Simulation summary

AgSnH2F8 in P-1, triclinic | r2SCAN+rVV10 | energy above hull: 57 meV/atom | cohesive energy: 3.50 eV/atom | density: 4.42 g/cm³ | formation energy with spin-orbit coupling: -1.966 eV/atom
RbLu(CO3)2 in C2/c, monoclinic | r2SCAN | energy above hull: 0.0 meV/atom | cohesive energy: 6.02 eV/atom | density: 4.83 g/cm³
CuCo2O4 in I4_1/amd, tetragonal | r2SCAN+U (remark: One compound that might be among its lowest competing phases, Cu5Co19O32 (structure by analogy, space group R3m, with 56 atoms in its primitive cell), went uncalculated, so the energy above the hull may be too low) | energy above hull: 21 meV/atom
Ac2AuIrO8 in P-1 | r2SCAN | energy above hull: 60 meV/atom | cohesive energy: 5.22 eV/atom | density: 9.39 g/cm³ | formation energy with spin-orbit coupling: -1.874 eV/atom
AuCrSnS3 in Cmcm, orthorhombic | r2SCAN | energy above hull: 78 meV/atom | cohesive energy: 3.76 eV/atom | density: 6.19 g/cm³ | formation energy with spin-orbit coupling: -0.583 eV/atom
Ag2GeTe2S in Cmc21 | r2SCAN+rVV10 | energy above hull: 59 meV/atom | cohesive energy: 3.17 eV/atom | density: 5.82 g/cm³ | formation energy with spin-orbit coupling: -0.090 eV/atom
CsNiThSe3 in P-1 | r2SCAN+rVV10 | energy above hull: 48 meV/atom | cohesive energy: 4.81 eV/atom | density: 5.85 g/cm³ | formation energy with spin-orbit coupling: -1.452 eV/atom
K2Th2S5 in Cmce, orthorhombic | r2SCAN+rVV10 | energy above hull: 22 meV/atom | cohesive energy: 5.40 eV/atom | density: 4.97 g/cm³ | formation energy with spin-orbit coupling: -2.077 eV/atom
LaFe2SnO6 in P1, triclinic | r2SCAN+U | energy above hull: 86 meV/atom | density: 6.24 g/cm³ | formation energy with spin-orbit coupling: -2.233 eV/atom
GeVF4 in Pmn2_1, orthorhombic | r2SCAN+U | energy above hull: 236 meV/atom | density: 4.00 g/cm³
C6H7Cl2N in P-1, triclinic | r2SCAN+rVV10 | energy above hull: 189 meV/atom | cohesive energy: 4.57 eV/atom | density: 1.63 g/cm³
LaGaBr4 in C2/m | r2SCAN+rVV10 | energy above hull: 144 meV/atom | cohesive energy: 3.80 eV/atom | density: 4.14 g/cm³